| Crystal | Space group | Theory | Elastic constant (C44) [GPa] | Elastic constant (C55) [GPa] | Elastic constant (C66) [GPa] |
|---|---|---|---|---|---|
| Ca2MgZn2 | Immm | DFT (r2SCAN) | 15.1 | 27.6 | 34.2 |